Calculations on InGeSbTe<sub>4</sub> (I-4m2) with r²SCAN yield a unit cell volume (14 atoms) of 436.4 Å³. Calculations on HfZr<sub>2</sub>SnO<sub>8</sub> (hafnium zirconium tin oxide) (P-1) with PBEsol yield a unit cell volume of 150.1 Å³, a number of atoms in the cell of 12 and a volume per atom of 12.51 Å³. Calculations on As<sub>4</sub>S<sub>30</sub> (P1) with r2SCAN+D4 yield a unit cell volume (Z = 1) of 960.2 Å³. Calculations on the Ta-Mn-Cd compound TaMn<sub>4</sub>Cd (F-43m) with PBEsol yield a unit cell volume (Z = 4) of 307.4 Å³. Calculations on YIr3AlB (P63/mmc) with r²SCAN yield a unit cell volume of 183.1 Å³ and a number of atoms in the cell of 12. With SevenNet-0 (machine-learned potential), we obtain for the Y-Sc-Al compound YSc<sub>3</sub>Al<sub>4</sub> (Im-3m) a unit cell volume of 326.3 Å³ and a number of formula units Z of 2. Calculations on NpSi2 (C2/c) with PET-OMat-S (machine-learned potential) yield a unit cell volume of 216.9 Å³, a number of formula units Z of 4 and a volume per atom of 18.07 Å³. With r2SCAN+D4, we obtain for AuTeI (P2<sub>1</sub>/c) a unit cell volume of 402.4 Å³ and a number of atoms in the cell of 12.